When a F dopant on an O site in ε-Ag₂V₄O₁₁ (Wyckoff position 4i (0.18, 0, 0.02), chemical potentials set by the decomposition products) is calculated with r2SCAN with HSE06 band edges (remark: further charges may be stable), the formation energy in the +1 charge state with the Fermi level at the valence band maximum is -1.29 eV and the formation energy in the -1 charge state with the Fermi level at the valence band maximum is 2.65 eV. When orthorhombic K₂BaIrO₅ [Immm] (+1% equibiaxial strain in (001)) is calculated with r²SCAN (remark: doubtful), the longest Ir–neighbour distance in the first coordination sphere is 1.948 angstrom. We ran r2SCAN+SOC on negative charge carriers (e⁻) in orthorhombic Sr₂CaAsN [Imma] (remark: The undoped crystal's own electrons and holes change the coefficient by 10 μV/K or more up to 10¹⁸ per cm³ at 900 K, and the second set's often at heavier doping and lower temperature too. Those values hang on the gap, and on giving electrons and holes the same relaxation time. r2SCAN usually makes a gap too narrow. HSE06 gives these bands a gap of 1.09 eV) and found that its Seebeck coefficient at 600 K and a carrier concentration of 1e+18 cm⁻³ is -421 μV K⁻¹, its Seebeck coefficient at 600 K and a carrier concentration of 1e+19 cm⁻³ is -232 μV K⁻¹ and its Seebeck coefficient at 600 K and a carrier concentration of 1e+20 cm⁻³ is -96 μV K⁻¹. When monoclinic NiMn₂I₆ [C2/m] is calculated with r2SCAN+U+rVV10, the conduction-band effective mass is 2.90 m₀. When orthorhombic Na₂PuO₄ [Pbam] is calculated with r2SCAN shifted to the HSE06 gap, the na(589 nm) is 1.89, the index of refraction along b at a wavelength of 589 nm is 2.06 and the refractive index n in the crystallographic c direction at λ = 589 nm is 3.37. We ran r2SCAN+SOC on orthorhombic Au₃NbTe₂Se₂ [Cmm2] (remark: The undoped crystal's own electrons and holes change the coefficient by 10 μV/K or more up to 10¹⁸ per cm³ at 900 K, and the second set's often at heavier doping and lower temperature too. Those values hang on the gap, and on giving electrons and holes the same relaxation time. r2SCAN usually makes a gap too narrow. HSE06 gives these bands a gap of 1.46 eV) and found that its intrinsic thermopower at 600 K with a scattering rate proportional to the density of states is 710 μV K⁻¹ and its intrinsic thermopower at 900 K with a scattering rate proportional to the density of states is 517 μV K⁻¹. When La2NiZnO6 [R-3] is calculated with r²SCAN, the formation energy from the elements is -2.59 eV atom⁻¹. We ran r²SCAN on Li2TlAlO4 [I-42m] and found that its electron effective mass mn* (density of states) is 0.35 m₀, its electron effective density of states (Nc) at room temperature is 5.3e+18 cm⁻³, its energy separation to the next conduction band is 4.46 eV, its effective mass of a hole (m*h) is 3.1 m₀, its valence-band density-of-states effective mass is 7.6 m₀ and its effective DOS Nv (T = 300 K) is 5.3e+20 cm⁻³.